Calculated properties

According to r²SCAN, tetragonal MnIrPdAl (space group I-4m2, no. 119) has an interband part of Im ε(ω) at a photon energy of 0.5 eV of 8.6, an interband part of Im ε(ω) at a photon energy of 0.75 eV of 28, an interband part of Im ε(ω) at a photon energy of 1 eV of 41, an interband part of Im ε(ω) at a photon energy of 1.25 eV of 49, an interband part of Im ε(ω) at a photon energy of 1.5 eV of 37 and an interband part of Im ε(ω) at a photon energy of 2 eV of 29. At the r²SCAN level, orthorhombic SrPt5Al2 (space group Immm, no. 71) shows an interband part of Im ε(ω) at a photon energy of 0.5 eV of 34, an interband part of Im ε(ω) at a photon energy of 0.75 eV of 28, an interband part of Im ε(ω) at a photon energy of 1 eV of 30, an interband part of Im ε(ω) at a photon energy of 1.25 eV of 26, an interband part of Im ε(ω) at a photon energy of 1.5 eV of 22 and an interband part of Im ε(ω) at a photon energy of 2 eV of 24.